Computed values

crystal  space group  case  functional  remark  formation enthalpy [eV per atom]
K2NiPuO6  I4/mmm, #139  -  r2SCAN+U  -  -1.88
MgHg2Zn3S6  Cm  -  DFT-PBEsol  -  -0.71
Mg5IrAg4  P4/mmm, #123  -  DFT-r2SCAN  -  -0.25
TiTaGe2Si2  F222, #22  -  PET-OMat-S (machine-learned potential)  -  -0.40
Sr2Co2GaGe  P4mm  -  SevenNet-l3i5 (machine-learned potential)  -  -0.41
bismuth indate (BiInO3)  P2_1/c, #14  -  r2SCAN+rVV10  -  -1.60
Na3Sc2TiS6  C2/m  -  DFT-r2SCAN  -  -1.86
Ca2La4Hf2ON  I4/mmm, #139  -  DFT-PBEsol  -  -0.59
monoclinic lanthanum dititanate  -  -  PBE+D3  -  -3.39
MnCoGe  P4/nmm, #129  -  DFT-r2SCAN  -  -0.20
HgMnTc2O8  P-3m1, #164  -  r2SCAN+U+rVV10  -  -1.49
CdGe2As2  R-3m, #166  -  DFT-HSE06  doubtful: it includes the strain energy of another functional's geometry  0.04
CuNiAlB2  Cmmm, #65  (2,2) superlattice  DFT-PBEsol  -  -0.01
Cd2Al3GaS8  C2, #5  -  DFT-PBEsol  -  -0.90
PdNiSn  P4/nmm, #129  -  DFT-PBEsol  -  -0.35
InSO3H  P-1, #2  -  optB86b-vdW  doubtful: it includes the strain energy of another functional's geometry  -1.07